First-principles data

| Formula | Space group | Case | Functional | Remark | Result |
|---|---|---|---|---|---|
| CsTmZnSe3 | Cmcm | Al on Zn's site, in the growth that favours it most | r2SCAN+rVV10 with HSE06 band edges | further charges may be stable | formation energy with Fermi level at valence band top (charge +1) -1.48 eV; formation energy with Fermi level at valence band top (charge -1) 4.13 eV |
| trigonal Al2CaGa2Sc | P-3m1, trigonal | - | DFT (r2SCAN) | - | permittivity at 633 nm (ε1) -0.53; permittivity at 633 nm (ε2) 19 |
| rhombohedral ordered Hg0.2Cd0.8S | R3m, rhombohedral | at T = 300 K | r2SCAN+rVV10 | - | lattice thermal conductivity within one 100 nm grain (a) 2.0 W/(m K); lattice thermal conductivity within one 100 nm grain (b) 2.0 W/(m K); lattice thermal conductivity within one 100 nm grain (c) 0.64 W/(m K) |
| TiMnCoSn | F-43m | +1.5% biaxial strain in the (001) plane | PET-OMat-S (machine-learned potential) | without LO-TO splitting | highest zone-center phonon 250 cm⁻¹ |
| orthorhombic As4Ba2Sr | Fdd2, orthorhombic | C replacing As, crystallographic site 16b, atomic coordinates (0.08, 0, 0.01) | r2SCAN+rVV10 with HSE06 band edges | - | unpaired electrons (charge +1) 0.00; unpaired electrons (charge 0) 1; unpaired electrons (charge -1) 0.00 |
| monoclinic B2CaS4 | Cc, monoclinic | neutral S vacancy (site 2 of 4), 42-atom cell, chemical potentials of the pure elements | DFT (r2SCAN) | - | formation energy 3.3 eV |
| rhombohedral Ba4Bi2O12TaY | R3, rhombohedral | - | hybrid DFT (HSE06) | - | calculated least direct gap 2.50 eV |
| Sc4Zn3Ga | R-3m | - | DFT (r2SCAN) | - | interband ε2 (0.5 eV) 15; interband ε2 (0.75 eV) 4.8; interband ε2 (1 eV) 7.2; interband ε2 (1.25 eV) 18; interband ε2 (1.5 eV) 25; interband ε2 (2 eV) 20 |